Simulation summary

Crystal  Space group  System  Method  Remark  Result
Ni<sub>5</sub>PtSe<sub>8</sub>  F-43m  -  r²SCAN  -  density of states at the Fermi level 0.47 per eV per atom
Pd2AgAu9  P4/mmm  -  r²SCAN  -  ρ × λ (worst axis) 10.9 ×10⁻¹⁶ Ω m²
AgSn4  Ccce  -  SevenNet-0 (machine-learned potential)  -  Θ<sub>D</sub> (elastic) 104.2 K
Al<sub>3</sub>In<sub>2</sub>P<sub>4</sub>Sb  R3m  (11-20) surface plane, 6.1 Å film  HSE  -  surface energy σ 0.7 J/m²
Al<sub>10</sub>Fe<sub>2</sub>Th  Cmcm  -  r²SCAN  -  density of states at the Fermi level 0.21 per eV per atom
C<sub>5</sub>H<sub>11</sub>Cl<sub>3</sub>GaN  P-1  -  r2SCAN+rVV10  -  G-modulus 4.2 GPa; tensile modulus 11.0 GPa; Poisson's coefficient ν 0.32; calculated density 1.79 g/cm³; K 9.9 GPa; elastic anisotropy index Aᵁ 2.9
Co<sub>5</sub>Ni  Cmmm  -0.8% uniaxial strain along [100]  v2-sregTM  -  theoretical band gap E<sub>g</sub> 0.0 eV
C17H13N3O  P-1  -  r2SCAN+rVV10  -  volume 10 A^3/atom
AuAl5Te8  P-42m  -  r2SCAN and r2SCAN+rVV10  -  ion-clamped dielectric constant 8.04; ionic dielectric constant ε<sub>ion</sub> 2.44; refractive index (RI) 2.84; birefringence 0.061; sub-gap reflectivity R 0.229; electronic contribution to the polarizability 72.0 Å³ per formula unit
SnAtCl  Pnma  -  r2SCAN+rVV10  -  average Bader volume of Sn 25.1 Å³; average Bader volume of At 45.9 Å³; average Bader volume of Cl 27.8 Å³
C<sub>14</sub>H<sub>10</sub>O<sub>4</sub>S<sub>2</sub>  C2/c  -  r2SCAN+rVV10  -  effective mass of electrons 3.50 m₀
CuNb<sub>5</sub>Rh<sub>6</sub>  Immm  -  r²SCAN  -  imaginary dielectric function ε<sub>2</sub> (interband only) at 0.5 eV 94; imaginary dielectric function ε<sub>2</sub> (interband only) at 0.75 eV 74; imaginary dielectric function ε<sub>2</sub> (interband only) at 1 eV 66; imaginary dielectric function ε<sub>2</sub> (interband only) at 1.25 eV 56; imaginary dielectric function ε<sub>2</sub> (interband only) at 1.5 eV 43; imaginary dielectric function ε<sub>2</sub> (interband only) at 2 eV 32
orthorhombic NiO<sub>4</sub>Pr<sub>2</sub>  Cmce  -  r2SCAN+U shifted to the HSE06 gap  -  index of refraction along a at a wavelength of 589 nm 2.13; refractive index for 589 nm light polarised parallel to the b-axis 2.23; refractive index at 589 nm for light polarized along c 2.17
Au<sub>2</sub>MgScSi<sub>2</sub>  P-6m2  neutral Au-on-Sc antisite, 24-atom cell  SCAN  -  DOS near E<sub>F</sub> (about ±0.4 eV) 0.285 states/eV per atom
Ba<sub>2</sub>FeO<sub>6</sub>Sn  Fm-3m  -  r2SCAN+U  -  density of states at the Fermi level 0.20 per eV per atom
Cs<sub>2</sub>MnS<sub>2</sub>  Ibam  -  HSE  -  theoretical band gap E<sub>g</sub> 3.5 eV
CuF<sub>6</sub>Pu  P-1  -  r²SCAN  -  E<sub>hull</sub> 68 meV/atom; cohesion energy 4.61 eV per atom; calculated density 5.93 g/cm³; ΔH<sub>f</sub> (incl. SOC) -3.075 eV per atom
Bi<sub>3</sub>La<sub>3</sub>Y<sub>2</sub>  P6<sub>3</sub>/mcm  -  r2SCAN+rVV10  -  5d-projected electron count per La site in the occupied bands 2.2; E<sub>F</sub>-referenced center of mass of the occupied La 5d partial DOS -1.64 eV; 4f-projected electron count per La site in the occupied bands 0.1; E<sub>F</sub>-referenced center of mass of the occupied La 4f partial DOS -1.61 eV; 4d-projected electron count per Y site in the occupied bands 2.1; E<sub>F</sub>-referenced center of mass of the occupied Y 4d partial DOS -1.76 eV
Cs2BaCd2O4  C2/m  (010) surface, 7.9 Å film  HSE  -  theoretical lowest direct bandgap 2.832 eV
Al-on-Ga or Al-on-In substitutional defect at the interface of In<sub>0.5</sub>Ga<sub>0.5</sub>As on (001) InP  -  0.72×10¹⁴ per cm²  r²SCAN  -  interface segregation energy with respect to a bulk-like site in InP -0.02 eV; interface segregation energy with respect to a bulk-like site in In<sub>0.5</sub>Ga<sub>0.5</sub>As -0.18 eV; change in band lineup (In<sub>0.5</sub>Ga<sub>0.5</sub>As minus InP) 0.00 eV
CdZnS2  Pmn21  -  r²SCAN  -  peak center of the strongest Raman line 317 cm-1; percent of the area under the Raman spectrum due to the strongest band 28; scattering efficiency of the strongest Raman line 66 ×10⁻⁹ per cm per sr; total Raman scattering efficiency 240 ×10⁻⁹ per cm per sr; directionally averaged high-frequency permittivity 5.44
STeTi  P3m1  -  r2SCAN+rVV10  -  color coordinate L* 70; CIELAB a* -7; CIELAB yellow-blue coordinate b* 5; CIE 1976 a,b chroma 9
O<sub>5</sub>Sb<sub>2</sub>Sr<sub>2</sub>  Pnma  at 300 K  r²SCAN  -  median free path ℓ of the phonons that carry heat 45 nm; median group velocity of heat-carrying phonons 2.2 km s⁻¹; median phonon lifetime (heat-carrying modes) 16 ps
C<sub>15</sub>H<sub>17</sub>N<sub>3</sub>O<sub>4</sub>S  P2<sub>1</sub>  -  HSE  -  theoretical band gap E<sub>g</sub> 3.9 eV
Ba<sub>2</sub>CdHfO<sub>8</sub>Sc<sub>2</sub>Sr<sub>2</sub>Te<sub>2</sub>  I-4m2  N dopant on an O site  r2SCAN, against HSE06's band edges  -  dopant acceptor ionization energy E<sub>A</sub> − E<sub>V</sub> 0.25 eV; energy separation between the deepest defect level and the nearest band edge 0.25 eV
AgCuSiTe<sub>4</sub>Zn  I-4  at 300 K  r2SCAN+rVV10  -  intragranular κ<sub>lat</sub> along the a axis (grain size 100 nm) 1.8 W m⁻¹ K⁻¹; lattice thermal conductivity along the b axis within a single 100 nm grain 1.8 W m⁻¹ K⁻¹; intragrain lattice thermal conductivity along c for a grain size of 100 nm 1.2 W m⁻¹ K⁻¹
Al<sub>3</sub>LaZn<sub>2</sub>  C2/m  -  r²SCAN  -  unscreened Drude plasma energy 3.58 eV; minimum Drude plasma frequency over polarization directions 2.47 eV; lowest bulk plasmon energy 13.37 eV; localised surface plasmon Q factor (−ε<sub>1</sub>/ε<sub>2</sub>) for 633 nm light 0.23; solar-weighted absorptance of an optically thick sample 34 %; visible light transmittance of a 10 nm film 15 %
IO<sub>6</sub>RbSr<sub>2</sub>  R-3  -  r2SCAN shifted to the HSE06 gap  -  direct absorption onset at α = 1 μm⁻¹ 5.28 eV; theoretical energy difference ΔE (absorption onset minus band gap) 0.72 eV; direct absorption onset at α = 10 μm⁻¹ 6.09 eV; optical absorption coefficient for vertical transitions at a wavelength of 589 nm 0.00 per μm; ideal solar cell efficiency for a 0.5 μm thick absorber with direct absorption only 0.0 %
CoGa<sub>5</sub>Rh<sub>4</sub>  P4/mmm  -  r2SCAN + spin-orbit coupling  -  orbital moment per Co atom (M ∥ c) 0.028 μ_B; orbital moment of Co for a-axis magnetisation 0.039 μ_B
BaCuGe  P-6m2  -  r²SCAN  -  imaginary dielectric function ε<sub>2</sub> (interband only) at 0.5 eV 6.0; imaginary dielectric function ε<sub>2</sub> (interband only) at 0.75 eV 7.9; imaginary dielectric function ε<sub>2</sub> (interband only) at 1 eV 17; imaginary dielectric function ε<sub>2</sub> (interband only) at 1.25 eV 39; imaginary dielectric function ε<sub>2</sub> (interband only) at 1.5 eV 24; imaginary dielectric function ε<sub>2</sub> (interband only) at 2 eV 8.2
O<sub>10</sub>Rh<sub>3</sub>V<sub>2</sub>  P4<sub>2</sub>/mnm  -  r²SCAN  the magnetic order is undecided  largest local moment 0.27 μ_B; μ<sub>0M</sub> 0.08 T; magnitude of the spin polarisation P at the Fermi energy 41 %; energy gain of the FM state over the most stable alternative spin configuration -2 meV per magnetic atom
SbH  Aem2  -  HSE06+D3(BJ)  -  theoretical band gap E<sub>g</sub> 0.0 eV